Computed values

r2SCAN gives BaAuBi in P63/mmc a unit cell volume of 198.5 Å³, a number of atoms in the cell of 6 and a volume per atom of 33.08 Å³. r²SCAN+rVV10 gives Pb2HfF8 in C2/m a volume of the conventional unit cell (22 atoms) of 365.0 Å³ and a volume per atom of 16.59 Å³. r2SCAN predicts that NiTh4N4 in P4/nmm has a cell volume V of 299.7 Å³ and a number of formula units Z of 2. PBEsol predicts that Ge7C in Pmm2 has a cell volume (Z = 1) of 157.1 Å³ and a volume per atom of 19.64 Å³. r2SCAN gives InAlSi2O6 in P-1 a unit-cell volume of 316.6 Å³ and a number of formula units Z of 2. r²SCAN+D3(BJ) predicts that Pd2GeS6 in C2/m has a volume of the unit cell of 346.5 Å³ and a number of atoms in the cell of 18. r2SCAN predicts that NaGeSb in P3m1 has a unit cell volume (3 atoms) of 83.21 Å³. r²SCAN+rVV10 predicts that IrTaO5 in Pmma has a unit cell volume of 163.0 Å³ and a number of formula units Z of 2. r2SCAN gives NaGaH4 in I41/a a volume of the unit cell of 280.8 Å³ and a number of atoms in the cell of 24. MACE-MPA-0 (machine-learned potential) gives hexagonal BaVS3 a unit cell volume of 219.5 Å³, a number of formula units Z of 2 and a volume per atom of 21.95 Å³. r²SCAN+rVV10 gives Ba4PoSe3 in Pmmm a unit cell volume (Z = 1) of 307.8 Å³ and a volume per atom of 38.48 Å³. PBEsol predicts that CuAgPO3 in Pc has a unit-cell volume of 353.9 Å³ and a number of formula units Z of 4. LDA gives SnTe2 in P-3m1 a volume of the unit cell of 87.81 Å³, a number of atoms in the cell of 3 and a volume per atom of 29.27 Å³. r2SCAN predicts that LaNiSi2 in Cmcm has a unit cell volume of 288.5 Å³ and a number of formula units Z of 4. PET-MAD-S 1.6 (machine-learned potential) gives Li2RaGeTeSe3 in Cm a volume of the conventional unit cell (16 atoms) of 463.5 Å³. PBE predicts that TiWSi4 in F222 has a unit cell volume of 333.3 Å³ and a number of formula units Z of 4. rev-vdW-DF2 predicts that MoVSn2Se8 in P2/m has a volume of the unit cell (Z = 1) of 279.0 Å³. r2SCAN gives KPdH in Cmcm a unit cell volume of 264.7 Å³ and a number of formula units Z of 4. PBE predicts that SrCaHf2O6 in I-42m has a unit cell volume of 271.9 Å³ and a number of formula units Z of 2. r²SCAN+D3(BJ) gives ordered ZnS0.4Se0.4Te0.2 in I-4m2 a unit cell volume (20 atoms) of 442.4 Å³. MACE-MPA-0 (machine-learned potential) gives Mg4ZnO5 in C2/m a cell volume of 194.8 Å³, a number of formula units Z of 2 and a volume per atom of 9.738 Å³. r2SCAN gives MnAlB in Cmcm a unit cell volume of 126.0 Å³, a number of atoms in the cell of 12 and a volume per atom of 10.50 Å³. r2SCAN predicts that B2 NiGa in Pm-3m has a unit-cell volume of 23.84 Å³ and a number of formula units Z of 1. LDA gives CrB-type ScSi a unit cell volume (8 atoms) of 136.8 Å³. r²SCAN+rVV10 gives Cs2Cd3Te4 in Ibam a cell volume V of 1365 Å³ and a number of atoms in the cell of 36. rVV10 predicts that HfZrNbTe6 in P3m1 has a unit-cell volume (Z = 1) of 270.3 Å³. HSEsol gives BeHgGeSiAs4 in I-4 a conventional cell volume (Z = 2) of 341.1 Å³. r²SCAN+rVV10 predicts that Mg4Ni2Be in I4/mmm has a cell volume V (Z = 2) of 236.2 Å³. r2SCAN predicts that BaRu2O6 in P-31m has a conventional cell volume of 134.4 Å³ and a number of atoms in the cell of 9. PBEsol gives IrBO3 in R-3c a volume of the conventional unit cell (hexagonal axes, Z = 6) of 273.8 Å³. r2SCAN gives CaMgGe in F-43m a volume of the unit cell of 308.8 Å³, a number of atoms in the cell of 12 and a volume per atom of 25.73 Å³. PBEsol predicts that RuIr5 in Cmmm has a unit cell volume of 167.0 Å³ and a number of formula units Z of 2.